crystal  symmetry  theory  remark  magnetic moment [μB/formula unit]
tetragonal Sm2SbO2  I4/mmm  MS1  another spin order may be lower  10.21
tetragonal Co2TlTe2  I4/mmm  DFT (PBEsol)  -  0.00